Computed values

Q: What does DFT-r2SCAN give for La6PdGa3 (Pnnm)?
A: The distance to the convex hull is 91 meV/atom, the cohesive energy (E_coh) is 4.14 eV per atom, the D(E_F) is 0.82 per eV per atom, the Sommerfeld parameter γ from the bare DOS at E_F is 19.3 mJ/(mol K²) and the mass density is 6.55 g/cm³.